| Crystal | Space group | Method | Result |
|---|---|---|---|
| rhombohedral Cs3HgI3 | R-3, No. 148 | r2SCAN+rVV10 | mean Bader atomic volume of cesium 41.0 Å³; mean Bader atomic volume of mercury 48.2 Å³; mean Bader atomic volume of iodine 60.4 Å³ |
| orthorhombic NaLa4AuO8 | Cmmm, No. 65 | r2SCAN meta-GGA | mean Bader atomic volume of sodium 8.2 Å³; mean Bader atomic volume of lanthanum 18.5 Å³; mean Bader atomic volume of gold 18.1 Å³; mean Bader atomic volume of oxygen 14.0 Å³ |